Simulation summary

Tm2RuB6 (Pbam) by r²SCAN -> D(EF) 0.085 per eV per atom
α-SnO (P4/nmm), dilute Cu solute by r²SCAN+rVV10 (remark: it replaces Sn; with a chemical potential of 0.0 eV for the replaced atom) -> solution energy relative to the elemental solute 1.79 eV
BaHfS3 (R-3c) by r²SCAN+D3(BJ)-ATM -> effective mass of electrons 0.33 m_e
YMnO4 (I41/amd) by r²SCAN+U -> net magnetization 0.00 μB per atom
Ag2SiSeTe2 (Cmc21), +0.8% biaxial strain in the (100) plane by r²SCAN -> lattice constant a 13.01 angstrom, b-axis length 7.565 angstrom, cell length c 6.962 angstrom, calculated density 5.602 g/cc, avg. NN distance rNN 2.514 angstrom, d_min(Si–first shell) 2.362 angstrom
LaAlSiS5 (P21/c) by r²SCAN+rVV10 -> cell volume per atom 21.5 A^3/atom
Sc4RhGe8 (Pmm2) by r²SCAN -> mean Bader atomic volume of scandium 11.5 Å³, mean Bader atomic volume of rhodium 20.2 Å³, mean Bader atomic volume of germanium 21.3 Å³
BaAlAuGa2 (Imm2) by HSE -> cell volume per atom 22.7 A^3/atom
CaZn3(CO3)4 (R32) by r²SCAN -> dNN(C–O) 1.28 angstrom, dNN(Zn–O) 2.04 angstrom, dNN(Ca–O) 2.38 angstrom
Imma NiFe2O4(100) [spinel (110)] on F-43m InP(110) by r²SCAN+rVV10 -> interface separation energy 1.43 J/m2, minimum distance across the interface d_min 2.19 angstrom, interface dipole barrier 0.487 eV
a-Zn0.8Y0.2O1.1 deposited on GaN by r²SCAN with hybrid band edges (remark: a learned potential made the glass) -> valence-edge offset (hole barrier) 0.605 eV
Ag3SbTe4 (Pmn2_1) by r²SCAN+rVV10 -> elastic constant C44 10.1 GPa, elastic constant C55 9.3 GPa, elastic constant C66 9.1 GPa